Q: What does PBE give for vacancy-ordered double perovskite Cs2PdCl6 (Fm-3m)?
A: The cell volume (36 atoms) is 1178 Å³.

Q: What does MACE-MPA-0 (machine-learned potential) give for ordered Hg0.2Zn0.8S (R3m, No. 160)?
A: The cell volume (hexagonal axes, 30 atoms) is 643.7 Å³.

Task: estimate the PET-OMat-S (machine-learned potential) result for Heusler YCu2In (Fm-3m).
Answer: cell volume 291.1 Å³, number of formula units Z 4 and volume per atom 18.20 Å³

Task: estimate the r2SCAN+rVV10 result for Ag7Sn (Fm-3m, No. 225).
Answer: cell volume 563.5 Å³, number of formula units Z 4 and volume per atom 17.61 Å³

Task: estimate the PBEsol result for Ba2Ta2Se2OF2 (I4/mmm, No. 139).
Answer: cell volume (18 atoms) 340.5 Å³

Q: What does r2SCAN+rVV10 give for Rb3KLi2Y2(O2)F10 (C2/c)?
A: The cell volume is 1274 Å³ and the number of formula units Z is 4.

Q: What does PBEsol give for SnGeSi2O8 (Pmmm, No. 47)?
A: The cell volume is 112.7 Å³ and the number of formula units Z is 1.

Q: What does r2SCAN give for beta-TaNO (P21/c)?
A: The cell volume (12 atoms) is 128.6 Å³.

Task: estimate the r2SCAN result for TiCu2Pt2 (I4/mmm).
Answer: cell volume 141.3 Å³, number of formula units Z 2 and volume per atom 14.13 Å³

Q: What does MACE-MPA-0 (machine-learned potential) give for BaSr2O3 (C2/m, No. 12)?
A: The cell volume (Z = 4) is 454.7 Å³ and the volume per atom is 18.95 Å³.

Q: What does r2SCAN+rVV10+SOC give for Lu2ZnIn (P4/mmm)?
A: The cell volume (Z = 1) is 88.59 Å³ and the volume per atom is 22.15 Å³.

Task: estimate the r2SCAN result for Ta4MnNb5Ni2 (C2/m, No. 12).
Answer: cell volume 393.3 Å³, number of formula units Z 2 and volume per atom 16.39 Å³

Q: What does GFN1-xTB (tight binding) give for SnGe4 (I-4m2, No. 119)?
A: The cell volume is 516.1 Å³ and the number of formula units Z is 4.

Task: estimate the PET-MAD-S 1.6 (machine-learned potential) result for ZrMoIr6 (P4/mmm, No. 123).
Answer: cell volume 119.6 Å³ and number of formula units Z 1

Q: What does MACE-MPA-0 (machine-learned potential) give for IrPtO4 (Cmmm, No. 65)?
A: The cell volume is 134.6 Å³ and the number of formula units Z is 2.

Q: What does r2SCAN give for Sc3Cu4Ge4 (Immm, No. 71)?
A: The cell volume (Z = 2) is 346.1 Å³.

Task: estimate the r2SCAN+rVV10 result for MnIrO4 (P2/m, No. 10) (remark: doubtful).
Answer: cell volume 66.47 Å³ and number of formula units Z 1

Q: What does HSE06 give for AuPt2Zn (I-4m2, No. 119)?
A: The cell volume (8 atoms) is 123.9 Å³.

Task: estimate the PET-OMat-S (machine-learned potential) result for YMnSb2 (P4/nmm).
Answer: cell volume 191.2 Å³ and number of formula units Z 2

Q: What does PBE give for NdFeCuSi3 (P-6m2)?
A: The cell volume is 89.97 Å³ and the number of atoms in the cell is 6.

Q: What does WC give for MgSnF6 (C2/m, No. 12)?
A: The cell volume (16 atoms) is 228.0 Å³.

Task: estimate the r2SCAN+rVV10 result for Cu2CdP8 (P21/c, No. 14).
Answer: cell volume 392.9 Å³ and number of formula units Z 2

Task: estimate the r2SCAN result for Sr3Pt2Cu4 (C2/m, No. 12).
Answer: cell volume (Z = 2) 399.2 Å³

Q: What does PET-OMat-S (machine-learned potential) give for GeCo (Pm-3m)?
A: The cell volume is 25.07 Å³ and the number of formula units Z is 1.

Q: What does PET-OMat-S (machine-learned potential) give for Co3AgCu4 (P2/m, No. 10)?
A: The cell volume is 98.05 Å³, the number of atoms in the cell is 8 and the volume per atom is 12.26 Å³.

Task: estimate the PBEsol result for KScO2 (P4/nmm, No. 129).
Answer: cell volume 130.7 Å³, number of atoms in the cell 8 and volume per atom 16.34 Å³

Task: estimate the r2SCAN result for NaLaTe2 (P-421m).
Answer: cell volume 288.0 Å³, number of formula units Z 2 and volume per atom 36.00 Å³

Q: What does revPBE give for Ni2NbAl (Fm-3m, No. 225)?
A: The cell volume is 218.6 Å³, the number of atoms in the cell is 16 and the volume per atom is 13.66 Å³.

Q: What does r2SCAN give for ScNi3Ge2 (P6/mmm)?
A: The cell volume (Z = 1) is 83.16 Å³.

Task: estimate the PET-OMat-S (machine-learned potential) result for Rb3ScCl6 (R-3).
Answer: cell volume (hexagonal axes) 1034 Å³ and number of atoms in the cell 30

Task: estimate the HISS result for CrB-type NiB.
Answer: cell volume 61.65 Å³, number of atoms in the cell 8 and volume per atom 7.706 Å³

Task: estimate the r2SCAN result for Fe3Rh2Ir6 (P-1).
Answer: cell volume 150.3 Å³ and number of formula units Z 1